Crystal; Space group; Case; Functional; Remark; Result
Y2Zn4GaAl3; P-4m2, No. 115; -; r2SCAN; -; "unscreened Drude plasma frequency ħω_p 4.69 eV; minimum principal-axis bare plasma energy ħω_p,min 3.85 eV; lowest-energy plasmon 13.79 eV; solar-weighted absorptance of an optically thick sample 41 %; luminous transmittance T_lum for a 10 nm thin film 16 %; spectral width of the hyperbolic regime 0.00 eV"
NbIn3Sn; R-3m; start: HSE06; G0W0 from HSE06 with spin-orbit coupling; -; energy margin of the topological classification (G0W0) 0.15 eV
Y3Mg4Ni4; Immm, No. 71; -; r2SCAN; -; "free-carrier plasma frequency 3.39 eV; rms band velocity at the Fermi level 3.63 ×10⁵ m/s; product of electrical resistivity ρ and carrier mean free path λ 16.5 ×10⁻¹⁶ Ω m²; lowest plasma frequency ωp 2.68 eV; Drude plasma energy (maximum over directions) 3.98 eV; ρλ product along the best axis 12.4 ×10⁻¹⁶ Ω m²"
indium gallium zinc oxide (ZnInGaO4); R3m, No. 160; Cr interstitial; r2SCAN with HSE06 band edges; further charges may be stable; unpaired-spin count for q = +3 3
Y3Ag4MnS8; C2/m, No. 12; -; r2SCAN; -; "stiffness coefficient c44 30.9 GPa; stiffness coefficient c55 9.2 GPa; stiffness coefficient c66 13.8 GPa; stiffness coefficient c15 4.3 GPa; stiffness coefficient c25 4.5 GPa; stiffness coefficient c35 20.5 GPa"
BaIrIn6; P4/mmm; -; r2SCAN; -; "reflection dip wavelength λ_dip 700 nm; dip reflectivity R_dip 49 %"
C14H12Cl6Si2; P-1, No. 2; -; r2SCAN+rVV10; -; "stiffness coefficient c11 17.6 GPa; stiffness coefficient c12 7.3 GPa; stiffness coefficient c13 5.0 GPa; stiffness coefficient c22 22.4 GPa; stiffness coefficient c23 7.5 GPa; stiffness coefficient c33 16.9 GPa"
Cs2SiO2(OH)2; P-1, No. 2; -; r2SCAN; -; "m*h (6° off [10−1]) 4.2 m0; m*h (8° off [1−11]) 22 m0; m*h (19° off [110]) 49 m0"